Simulation summary

- Si(111)/PtSi(110) heterointerface with Al atoms occupying Si sites, impurity sheet density 1.3×10¹⁴ cm⁻²: HSE06 (remark: an idealized interface; the same calculation in r2SCAN failed its lab check) substitutional impurity energy in the bulk of the silicon, referenced to the principal interfacial site 2.05 eV, E_rel (substitutional, Si atomic layer 3, main interface site = 0) 1.67 eV, E(Si site, 1st atomic layer of PtSi) − E(main interface site) 0.05 eV, ΔE vs. main interface site (Si site, 3rd atomic layer of PtSi) 0.00 eV, E_rel (Si site, PtSi interior, main interface site = 0) -0.17 eV
- Ba2SiSe4 in P2_1/m, Si_i center: DD-RSH-CAM transition level ε(+4/+2) measured from the VBM 0.46 eV, transition level ε(+4/+2) measured down from the CBM 3.36 eV, transition level ε(+2/0) measured from the VBM 1.86 eV, transition level ε(+2/0) measured down from the CBM 1.96 eV, transition level ε(0/−1) measured from the VBM 2.25 eV, transition level ε(0/−1) measured down from the CBM 1.57 eV
- Li4PtHfO6 in C2: r2SCAN shifted to the HSE06 gap long-wavelength refractive index 2.07, ion-clamped dielectric constant 4.30, 589 nm refractive index 2.13, optical anisotropy Δn in the long-wavelength limit 0.094, birefringence Δn at 589 nm 0.106, V-number 28
- ordered ScMg0.5Zn0.5Ga in P-6m2: r2SCAN occupation n_4p per Ga atom 3.2, E_F-referenced center of mass of the occupied Ga 4p partial DOS -2.15 eV
- Fe2MnSn in I4mm: r2SCAN V_zz(Fe) -3.02 ×10²¹ V/m², asymmetry parameter of the electric field gradient at Fe 0.42, V_zz(Mn) -1.62 ×10²¹ V/m², asymmetry parameter of the electric field gradient at Mn 0.00, abs(C_Q) for Mn 13.0 MHz, max. NQR freq. (Mn) 3.89 MHz
- KPtAs in P213, face: (1 0 0): RPBE (remark: on (100)) RPBE potential of zero charge U_PZC -1.74 V, C_dl (RPBE) 15.4 μF/cm²
- RbHgRuBr6 in P312: r2SCAN+rVV10 splitting between the top valence band and the next same-spin band 0.04 eV
- TaFeNi2 in P4/mmm: LDA magnetization M 0.17 Bohr magnetons per atom
- Y2Mo3O12 in Pba2: r2SCAN K/G 1.49, compressional wave velocity 4.81 km s⁻¹, transverse acoustic velocity 2.86 km s⁻¹, mean sound velocity v_m 3.17 km s⁻¹, Debye temperature 370 K, theoretical minimum κ_L 0.90 W m-1 K-1
- Ti3PtAl2N in Fd-3m: r2SCAN abs(C_Q) for Al 0.369 MHz, max. NQR freq. (Al) 0.111 MHz, V_zz(N) -0.50 ×10²¹ V/m², asymmetry parameter of the electric field gradient at N 0.00, abs(C_Q) for N 0.249 MHz, max. NQR freq. (N) 0.187 MHz
- ordered Mg0.2Zn0.8Se0.4Te0.6 in C2/m, pressurized to 1.5 GPa: r2SCAN DOS near E_F (about ±0.2 eV) 0.232 states/eV per atom
- FeP4 in C2221: r2SCAN (remark: signs depend on the cell's orientation) electronic part of the linear electro-optic coefficient r63 0.67 pm/V, electronic part of the linear electro-optic coefficient r41 0.68 pm/V, electronic part of the linear electro-optic coefficient r52 0.62 pm/V